DFT results

According to r²SCAN+rVV10, monoclinic MoO₂(101̄) deposited on orthorhombic RuAs₂(010) has a shortest nearest-neighbor distance across the interface of 1.80 Å and an interface dipole barrier of 1.39 eV.
At the r²SCAN+rVV10 level, fcc Pt(110) deposited on tetragonal WO₃(001), fit 2 shows a shortest nearest-neighbor distance across the interface of 1.95 Å and an interface dipole barrier of -1.02 eV.
According to r²SCAN+rVV10, orthorhombic Ru₅Si₃(010) deposited on tetragonal LaOCl(001) has a shortest nearest-neighbor distance across the interface of 2.48 Å and an interface dipole barrier of 0.68 eV.
At the r²SCAN+rVV10 level, P3221 SiO2(01-11) on P212121 ZnO2H2(001) shows a shortest nearest-neighbor distance across the interface of 1.62 Å.
According to r²SCAN+rVV10, chalcopyrite MgGeAs₂(001) deposited on tetragonal CdSnAs₂(100) has a distance between the closest film and substrate atoms of 2.39 Å.
According to r²SCAN+rVV10, L12 ScRh₃(110) deposited on orthorhombic Sn₂S₃(101) has a shortest nearest-neighbor distance across the interface of 2.22 Å and an interface dipole barrier of 0.03 eV.
At the r²SCAN+rVV10 level, cubic Co₂MnGa(100) deposited on tetragonal Ba₂ZnN₂(001) shows a shortest nearest-neighbor distance across the interface of 3.41 Å and an interface dipole barrier of 2.70 eV.
According to r²SCAN+rVV10, fcc Co(111) deposited on marcasite-type OsSb₂(010) has a shortest nearest-neighbor distance across the interface of 2.42 Å and an interface dipole barrier of 0.458 eV.
At the r²SCAN+rVV10 level, MAX-phase Ti₂AlN(0001) deposited on hexagonal CdS(101̄0) shows a shortest nearest-neighbor distance across the interface of 2.42 Å and an interface dipole barrier of 0.11 eV.
At the r²SCAN+rVV10 level, orthorhombic BaTiO₃(100) deposited on cubic BeSe(110) shows a shortest nearest-neighbor distance across the interface of 3.31 Å.
At the r²SCAN+rVV10 level, face-centered cubic Ag(100) deposited on cubic KMgF₃(100) shows a shortest nearest-neighbor distance across the interface of 2.69 Å and an interface dipole barrier of 0.788 eV.
According to r²SCAN+rVV10, I41/amd TiO2(101) on I-42d SiO2(100), fit 2 has a shortest nearest-neighbor distance across the interface of 1.64 Å.
According to r²SCAN+rVV10, cubic InP(100) deposited on cubic CdS(100), fit 2 has a distance between the closest film and substrate atoms of 2.50 Å.
At the r²SCAN+rVV10 level, hexagonal Cd(0001) deposited on antifluorite Be₂C(111), fit 2 shows a shortest nearest-neighbor distance across the interface of 2.77 Å and an interface dipole barrier of 0.742 eV.
At the r²SCAN+rVV10 level, Pm-3m TiRu(110) on Pm-3m Sr3BiN(110) shows a shortest nearest-neighbor distance across the interface of 2.90 Å.
At the r²SCAN+rVV10 level, Cmcm ZrSi2(010) on P2/c ScTaO4(110) shows a shortest nearest-neighbor distance across the interface of 2.10 Å.
At the r²SCAN+rVV10 level, MAX-phase Ti₂AlN(0001) deposited on rhombohedral BaTiO₃(112̄0) shows a shortest nearest-neighbor distance across the interface of 1.97 Å and an interface dipole barrier of 1.32 eV.
According to r²SCAN+rVV10, Pmmn Cu3Al(001) on Fm-3m LiCl(100) has a shortest nearest-neighbor distance across the interface of 2.61 Å and an interface dipole barrier of 0.685 eV.
According to r²SCAN+rVV10, cubic CoSi(100) deposited on PbFCl-type LaSF(001) has a shortest nearest-neighbor distance across the interface of 2.28 Å and an interface dipole barrier of -0.0207 eV.
At the r²SCAN+rVV10 level, CsCl-type NdHg(100) deposited on orthorhombic CsCuO(110) shows a shortest nearest-neighbor distance across the interface of 2.26 Å and an interface dipole barrier of 2.63 eV.
At the r²SCAN+rVV10 level, B2 ErMg(110) deposited on cubic AlSb(110) shows a shortest nearest-neighbor distance across the interface of 2.79 Å and an interface dipole barrier of -0.513 eV.
According to r²SCAN+rVV10, orthorhombic RuB₂(110) deposited on monoclinic NdS₂(100) has a shortest nearest-neighbor distance across the interface of 1.91 Å and an interface dipole barrier of 0.75 eV.
At the r²SCAN+rVV10 level, cubic LaSn₃(110) deposited on hexagonal BN(0001), fit 2 shows a shortest nearest-neighbor distance across the interface of 3.51 Å and an interface dipole barrier of 0.745 eV.
According to r²SCAN+rVV10, P63/mmc NiAs(10-10) on Fd-3m La2Zr2O7(110) has a shortest nearest-neighbor distance across the interface of 1.80 Å and an interface dipole barrier of 1.57 eV.